Within r2SCAN, MnAg10O2 (R-3m) is found to have a unit cell volume (hexagonal axes, 39 atoms) of 612.3 Å³. FeHfO3 (Cmcm) was studied in r2SCAN, where its unit cell volume (Z = 4) equals 205.4 Å³ and its volume per atom equals 10.27 Å³. Within SevenNet-l3i5 (machine-learned potential), Ru11Ir (Pmm2) is found to have a unit cell volume (12 atoms) of 167.9 Å³. CdVO3 (Pnma) was studied in PET-OMat-S (machine-learned potential), where its unit cell volume equals 283.6 Å³ and its number of formula units Z equals 4. Within LDA, TiNbRu4 (F-43m) is found to have a unit cell volume of 353.0 Å³ and a number of atoms in the cell of 24. Within SevenNet-l3i5 (machine-learned potential), Pb2Ga2O5 (Immm) is found to have a unit cell volume of 401.7 Å³ and a number of formula units Z of 2. Within BEEF-vdW, WPd4 (I4/m) is found to have a unit cell volume of 154.2 Å³ and a number of formula units Z of 2. Within r2SCAN, Al7InGa2As4Sb6 (Pm) is found to have a unit cell volume of 543.9 Å³ and a number of formula units Z of 1. SrCaGaGe (Amm2) was studied in r2SCAN, where its unit cell volume (8 atoms) equals 221.7 Å³. B2 MgSc was studied in WC, where its unit cell volume equals 45.12 Å³ and its number of atoms in the cell equals 2. Within r2SCAN, KGdCu8Mg2Si4Te4Se12 (Pm) is found to have a unit cell volume (Z = 1) of 756.5 Å³. Within rSCAN, HfPdNiAl (P63mc) is found to have a unit cell volume of 123.7 Å³ and a number of formula units Z of 2. Na2AlI3 (Immm) was studied in PET-OMat-S (machine-learned potential), where its unit cell volume (Z = 2) equals 429.7 Å³. K2ScF5 (P4/mmm) was studied in LDA, where its unit cell volume equals 135.1 Å³ and its number of formula units Z equals 1. Within HSE06, La2Ni3Ge (P-6m2) is found to have a unit cell volume (6 atoms) of 120.5 Å³ and a volume per atom of 20.09 Å³. Within optB86b-vdW, NbPSe (Immm) is found to have a unit cell volume of 211.1 Å³ and a number of atoms in the cell of 12. Within r2SCAN, YScS (P4/nmm) is found to have a unit cell volume of 120.5 Å³ and a number of formula units Z of 2. Sc4AuAg3 (P4/mmm) was studied in MS0, where its unit cell volume (8 atoms) equals 157.8 Å³. Tm2AlGe2 (P4/mbm) was studied in r2SCAN, where its unit cell volume equals 200.6 Å³ and its number of formula units Z equals 2. beta-Li3N (P63/mmc) was studied in PET-OMat-S (machine-learned potential), where its unit cell volume equals 69.12 Å³ and its number of formula units Z equals 2. WMo2S6 (Cm) was studied in r2SCAN+D4, where its unit cell volume equals 326.9 Å³ and its number of atoms in the cell equals 18. Within r2SCAN, MgLa2Zn3 (P4/mmm) is found to have a unit cell volume of 139.7 Å³ and a number of atoms in the cell of 6. Within r2SCAN, UPt2Ge2 (P4/nmm) is found to have a unit cell volume of 187.8 Å³ and a number of atoms in the cell of 10. Ti2MoCN2 (P-3m1) was studied in r2SCAN, where its unit cell volume (12 atoms) equals 118.6 Å³. Within PBE+U, SrEuSn3 (Pnna) is found to have a unit cell volume (Z = 4) of 695.6 Å³. YLuAg4O8 (I-4) was studied in r2SCAN, where its unit cell volume equals 347.1 Å³ and its number of atoms in the cell equals 28. Within r2SCAN, ordered Ti5Ge0.5Si2.5 (I422) is found to have a unit cell volume of 490.2 Å³ and a number of atoms in the cell of 32. Rb3VSe4 (I-43m) was studied in PET-OMat-S (machine-learned potential), where its unit cell volume (16 atoms) equals 586.4 Å³. Within r2SCAN, Zr2VMo2 (R-3m) is found to have a unit cell volume (hexagonal axes) of 262.5 Å³ and a number of atoms in the cell of 15. Within PBEsol, ordered Cd0.5Zn0.5Se (P3m1) is found to have a unit cell volume (4 atoms) of 100.8 Å³. Within LDA, MgRh5 (R32) is found to have a unit cell volume (hexagonal axes, Z = 3) of 243.4 Å³. Within HSE06, TlLa2Cl7 (R3) is found to have a unit cell volume (hexagonal axes) of 1038 Å³ and a number of atoms in the cell of 30.